Crystal & Space group & Case & Theory & Electronic heat capacity coefficient [mJ/(mol K²)] \\
\hline
RuWCo2 & Pmm2 & 3 + 3 superlattice & PBEsol+DMFT & 13.972 \\
La$_{2}$NiPtSn & Pm & - & PBEsol+DMFT & 9.705 \\
Gd$_{2}$NiAl$_{4}$Si$_{2}$ & I4/mmm & - & PBEsol+DMFT & 6.660 \\
LaCo$_{2}$SiAs & I4mm & - & PBEsol+DMFT & 39.750 \\